First-principles data

Compound, Symmetry, System, measured, Method, Mean lattice thermal conductivity in r2SCAN at 300 K [W/(m K)], Lattice thermal conductivity in its worst direction at 300 K by the Boltzmann equation in r2SCAN [W/(m K)], Ratio of the best direction's lattice thermal conductivity to the worst's at 300 K by the Boltzmann equation in r2SCAN, "Mean width of the phonons, as a share of their frequency, at 300 K by the Boltzmann equation in r2SCAN [%]", Share of the lattice thermal conductivity that is tunnelling between modes at 300 K by the Boltzmann equation in r2SCAN [%]
CuAlTe2 (copper aluminum ditelluride), No. 115, temperature: 300, "CuAlTe2 (chalcopyrite, I-42d): thermal conductivity 0.032 W/(cm K)", Boltzmann equation in r2SCAN, 12.9, 10.65, 1.31, 0.93, 0.24